{"formula": "Sn2SrCaTi4O12", "sg": "I4/mmm", "xc": "LDA", "volume of the unit cell (40 atoms) [Å³]": 457.4}
{"formula": "Ti-Ta-Al compound Ti2TaAl5", "sg": "Pmmm, #47", "xc": "PBEsol", "unit cell volume (8 atoms) [Å³]": 125.9}
{"formula": "strontium nitride Sr3N2", "sg": "Ia-3, #206", "xc": "r²SCAN+rVV10", "unit cell volume [Å³]": 1819, "number of formula units Z": 16}
{"formula": "Ba2NbS6Sb", "sg": "P-3m1, #164", "xc": "PBEsol", "volume of the unit cell (Z = 1) [Å³]": 258.5}
{"formula": "rock salt SY", "xc": "LDA", "unit cell volume (8 atoms) [Å³]": 159.3}
{"formula": "HfZrCN", "sg": "P3m1", "xc": "PET-OMat-S (machine-learned potential)", "volume of the unit cell (4 atoms) [Å³]": 49.55, "volume per atom [Å³]": 12.39}
{"formula": "AlAs3In3Sb", "sg": "Pm, #6", "xc": "PBEsol", "volume of the conventional unit cell [Å³]": 225.9, "number of atoms in the cell": 8}
{"formula": "potassium lanthanum nickel nitride KLaNiN2", "sg": "Pmmn, #59", "xc": "r2SCAN", "unit cell volume [Å³]": 206.7, "number of formula units Z": 2}
{"formula": "U-Np-Ir compound UNpIr6", "sg": "P4/mmm, #123", "xc": "r2SCAN", "unit cell volume [Å³]": 131.8, "number of formula units Z": 1}
{"formula": "C6H18Cl4N2Pd", "sg": "P-1", "xc": "r²SCAN+rVV10", "unit cell volume (Z = 2) [Å³]": 615.7}
{"formula": "SrPtAg4", "sg": "P-6m2", "xc": "r2SCAN", "cell volume (6 atoms) [Å³]": 125.1, "volume per atom [Å³]": 20.85}
{"formula": "Rb-Li-Bi compound RbLi2Bi", "sg": "Fm-3m, #225", "xc": "r2SCAN", "volume of the unit cell [Å³]": 430.1, "number of atoms in the cell": 16}
{"formula": "palladium sulfide Pd4S", "sg": "P-421c, #114", "xc": "OFR2", "conventional cell volume [Å³]": 146.2, "number of atoms in the cell": 10, "volume per atom [Å³]": 14.62}
{"formula": "CHfOZr", "sg": "P4/mmm, #123", "xc": "r2SCAN", "cell volume V [Å³]": 48.89, "number of formula units Z": 1}
{"formula": "RuSe2", "sg": "Pa-3", "xc": "PET-MAD-S 1.6 (machine-learned potential)", "unit-cell volume [Å³]": 215.8, "number of formula units Z": 4, "volume per atom [Å³]": 17.98}
{"formula": "Al2O5Si", "sg": "Cmcm, #63", "xc": "PBEsol", "volume of the unit cell (Z = 4) [Å³]": 297.2}
{"formula": "Cl5KMoO", "sg": "C2/m, #12", "xc": "rev-vdW-DF2", "volume of the unit cell (Z = 4) [Å³]": 850.9}
{"formula": "MgAg2In", "sg": "Fm-3m", "xc": "r2SCAN", "unit cell volume (Z = 4) [Å³]": 299.2}
{"formula": "SrAg3", "sg": "Pnma", "xc": "HSE06", "unit cell volume (16 atoms) [Å³]": 389.6, "volume per atom [Å³]": 24.35}
{"formula": "rock-salt ZnO", "sg": "Fm-3m", "xc": "SevenNet-0 (machine-learned potential)", "volume of the conventional unit cell [Å³]": 81.46, "number of atoms in the cell": 8}
{"formula": "nickel hafnium arsenide NiHfAs2", "sg": "Pnma, #62", "xc": "PBEsol", "unit cell volume (16 atoms) [Å³]": 258.2, "volume per atom [Å³]": 16.14}
{"formula": "Mg3Ti2VN6", "sg": "P-1", "xc": "r2SCAN", "unit-cell volume (Z = 2) [Å³]": 232.1, "volume per atom [Å³]": 9.670}
{"formula": "ZnBi2Te", "sg": "R3m", "xc": "PET-OMAD-S+D3(BJ) (machine-learned potential)", "unit cell volume (hexagonal axes, Z = 3) [Å³]": 370.7}
{"formula": "Lu-Zr compound LuZr8", "sg": "P6/mmm, #191", "xc": "PBEsol", "unit-cell volume (9 atoms) [Å³]": 203.6}